Computed values

With HSE06 hybrid DFT, we obtain for Ac2 Cs2 S1 Se3 (Pm) a calculated band-gap energy of 3.25 eV.
Calculations on La2 Rh3 Sn5 (Ibam) with r2SCAN meta-GGA yield a calculated energy gap including spin-orbit interaction of 0.00 eV.
With r2SCAN meta-GGA, we obtain for Ag2 Bi1 Y5 (I4/mcm) a resistivity–mean free path product along the worst axis of 33.2 ×10⁻¹⁶ Ω m².
Calculations on Br6 Cs1 Pb1 Sb1 (P312) with r2SCAN+rVV10 yield a shortest Sb–Br distance of 2.82 Å, a shortest Pb–Br distance of 3.02 Å and a shortest Cs–Br distance of 3.55 Å.
With HSE06 + SOC, we obtain for a GaAs$_{1-x}$Sb$_x$ (x = 0.875)/GaSb heterostructure on GaSb(001) a conduction-band edge of GaSb above that of GaAs$_{0.125}$Sb$_{0.875}$ of 0.162 eV, a valence-band edge of GaAs$_{0.125}$Sb$_{0.875}$ above that of GaSb of -0.0111 eV, a calculated bandgap of GaAs$_{0.125}$Sb$_{0.875}$ of 0.438 eV and a calculated bandgap of GaSb of 0.589 eV.
Calculations on O4 Sr1 Tm2 (Pnma) with r2SCAN meta-GGA yield an rms displacement u$_{rms}$ of Sr along [100] at T = 298 K of 0.076 Å, an rms displacement u$_{rms}$ of Sr along [010] at T = 298 K of 0.073 Å, a u$_{rms}$,∥c(Sr, 298 K) of 0.078 Å, an rms displacement u$_{rms}$ of Tm along [100] at T = 298 K of 0.065 Å, an rms displacement u$_{rms}$ of Tm along [010] at T = 298 K of 0.057 Å and a u$_{rms}$,∥c(Tm, 298 K) of 0.062 Å.
With r2SCAN with HSE06 band edges, we obtain for a Dy dopant on a Sr site (Dy$_{\mathrm{Sr}}$) in B6 O18 Sr7 Zr1 (R$\bar{3}$) (Wyck. 3a, frac. coords. 0 0 0) (remark: further charges may be stable; 4f levels left out) a (+1/0) thermodynamic transition level above the valence band edge of 4.43 eV and a (+1/0) thermodynamic transition level below the conduction band edge of 1.43 eV.
With r2SCAN shifted to the HSE06 gap, we obtain for Cs1 I1 O6 V1 (P312) a n$_{⊥c}$ (λ = 589 nm) of 2.04 and a refractive index n in the crystallographic c direction at λ = 589 nm of 1.80.
With r2SCAN meta-GGA, we obtain for the (111) surface of MnCoAs (F-43m) a surface energy per unit area of 1.52 J m-2.
Calculations on a neutral Zr vacancy in Zr3GeO8 (I-42m) (site 4d at 0 0.5 0.25, Zr-rich) with r2SCAN meta-GGA yield a change in net magnetisation of 0.0 μ_B.
Calculations on Pt (uniaxial strain ∥ [001]: +1%) with DFT-LDA yield a N(E) within ~0.2 eV of E$_F$ of 1.726 states/eV per atom, a ⟨v$_F$⟩ of 4.449 10⁵ m/s, an energy relative to the unstrained structure of 0.786 meV/atom and a uniaxial stress (+ tensile, − compressive) of 1.704 GPa.
Calculations on Au1 La1 Sb2 (P4/nmm) with GGA-PBE yield a heat of formation of -0.77 eV/atom.
With DD-RSH-CAM, we obtain for a vacant N site (Va$_{\mathrm{N}}$) in Be1 Li1 N1 (P2$_1$/c) a (0/-1) thermodynamic transition level above the valence band edge of 4.47 eV and a (0/-1) thermodynamic transition level below the conduction band edge of 0.49 eV.
With r2SCAN + SOC, we obtain for electron transport in Nd1 O1 Sb1 Zn1 (P4/nmm) (remark: The undoped crystal's own electrons and holes change the coefficient by 10 μV/K or more up to 10¹⁹ per cm³ at 600 K and up to 10¹⁹ at 900 K, and the second set's often at heavier doping and lower temperature too. Those values hang on the gap, and on giving electrons and holes the same relaxation time. r2SCAN usually makes a gap too narrow. In the DFT code and without spin-orbit coupling, HSE06 gives these bands a gap of 0.83 eV) a thermopower at room temperature for a doping level of 1e+18 cm⁻³ of -344 μV K⁻¹, a thermopower at room temperature for a doping level of 1e+19 cm⁻³ of -167 μV K⁻¹ and a thermopower at room temperature for a doping level of 1e+20 cm⁻³ of -42 μV K⁻¹.
With r2SCAN+rVV10, we obtain for O1 Sb2 (R$\bar{3}$m) a calculated band-gap energy of 0.00 eV.
With r2SCAN+rVV10, we obtain for Nb1 Ni1 Se5 (Cmcm) a shortest Ni–Se distance of 2.37 Å and a shortest Nb–Se distance of 2.61 Å.
With r2SCAN + SOC, we obtain for electrons in Sr2As6O11 (P1) a thermopower at 900 K for a doping level of 1e+18 cm⁻³ of -735 μV K⁻¹, a thermopower at 900 K for a doping level of 1e+19 cm⁻³ of -537 μV K⁻¹, a thermopower at 900 K for a doping level of 1e+20 cm⁻³ of -338 μV K⁻¹ and a thermopower at 900 K for a doping level of 1e+21 cm⁻³ of -137 μV K⁻¹.
With r2SCAN meta-GGA, we obtain for HfPtAu2 (Pmmn) a heat of formation of -0.72 eV/atom.
Calculations on Cl5 Rb1 Tl4 (Immm) with r2SCAN+rVV10 yield an energy above the ground-state hull of 32 meV/atom, an E$_{coh}$ per atom of 3.08 eV/atom, a volumetric mass density of 5.48 g/cm3 and an E$_{form}$ (SOC) of -1.325 eV/atom.
With r2SCAN meta-GGA, we obtain for B1 C1 Ta1 V1 (P$\bar{6}$m2) a phonon contribution to the basal-plane electrical resistivity at room temperature of 33.27 μΩ cm, a c-axis electron-phonon resistivity at room temperature of 7.993 μΩ cm, an electron-phonon interaction constant lambda of 0.330 and an electronic MFP λ$_e$ (T = 300 K) of 9.970 nm.
Calculations on F13 In1 Sb4 (I$\bar{4}$) with r2SCAN meta-GGA (remark: without LO-TO splitting) yield a highest optical phonon frequency at Γ of 575 cm⁻¹.
Calculations on C5 Hf6 O1 (C2/m) with r2SCAN meta-GGA yield a single-crystal elastic constant C11 of 489 GPa, a single-crystal elastic constant C12 of 112 GPa, a single-crystal elastic constant C13 of 119 GPa, a single-crystal elastic constant C22 of 499 GPa, a single-crystal elastic constant C23 of 119 GPa and a single-crystal elastic constant C33 of 490 GPa.
Calculations on the tetragonal Ba$_2$ZnN$_2$(001)/orthorhombic Mg$_2$SiO$_4$(101) interface with r2SCAN+rVV10 yield an interfacial work of separation of 1.77 J m-2, a shortest interatomic distance across the interface of 1.95 Å and an interface dipole potential of -0.05 eV.
With r2SCAN+U, we obtain for Mg14NiVO16 (P4/mmm) an rms atomic displacement of magnesium per Cartesian direction at 0 K of 0.047 Å, an rms atomic displacement of nickel per Cartesian direction at 0 K of 0.037 Å, an rms atomic displacement of vanadium per Cartesian direction at 0 K of 0.036 Å and an rms atomic displacement of oxygen per Cartesian direction at 0 K of 0.051 Å.
Calculations on the Li interstitial (Li$_{\mathrm{i}}$) in Ag3 P1 Se4 (Pmn2$_1$) (defect formation energy minimized over growth conditions) with r2SCAN with HSE06 band edges (remark: further charges may be stable) yield a formation energy for E$_F$ in the middle of the band gap of 0.83 eV.
With r2SCAN meta-GGA, we obtain for O8 Rb1 Ta1 V2 (Pnma) a Rb 4p orbital occupancy per atom of 6.0, a rubidium 4p band centre (filled states only, valence band top at zero) of -8.07 eV, a Ta 5d orbital occupancy per atom of 2.3, a tantalum 5d band centre (filled states only, valence band top at zero) of -3.62 eV, a V 3d orbital occupancy per atom of 2.9 and a vanadium 3d band centre (filled states only, valence band top at zero) of -2.84 eV.
With r2SCAN meta-GGA, we obtain for Ti2NbSi2 (P4/mbm) a single-crystal elastic constant C11 of 350 GPa, a single-crystal elastic constant C12 of 95.0 GPa, a single-crystal elastic constant C13 of 107 GPa, a single-crystal elastic constant C33 of 215 GPa, a single-crystal elastic constant C44 of 123 GPa and a single-crystal elastic constant C66 of 116 GPa.
Calculations on Ag1 Mg1 Zn1 (P$\bar{6}$m2) with HSE06 hybrid DFT yield a heat of formation of -0.13 eV/atom.
Calculations on La5 O24 Y11 (P1) with r2SCAN meta-GGA yield an electron–LO-phonon coupling constant α$_e$ of 2.14, an electron polaron binding energy of 152 meV, a polaron effective mass m*$_p$ (electron) of 0.96 m0 and an average longitudinal optical (LO) phonon energy of 69 meV.
Calculations on Cs3 Cu1 F9 Pb2 (C2/m) with r2SCAN meta-GGA yield a shortest Cu–F distance of 1.89 Å, a shortest Pb–F distance of 2.37 Å and a shortest Cs–F distance of 3.19 Å.
With PET-OMat-S (machine-learned potential), we obtain for Co4 Cu3 Ti1 (I4/mmm) (with the lattice vectors of TiCo$_4$Al$_3$) a lowest optical phonon frequency at Γ (imaginary shown as negative) of 29.07 cm⁻¹.
Calculations on Ag3 Cl6 I2 Ir1 (C2/m) with r2SCAN+rVV10 yield an electronic DOS at the Fermi energy of 0.70 per eV per atom.